First-principles data

rhombohedral Al12Cu5La2 [R-3m] by r²SCAN => formation energy -0.31 eV per atom
Bi3Se3S [P21/m] by r²SCAN+rVV10 => g(EF) 0.37 per eV per atom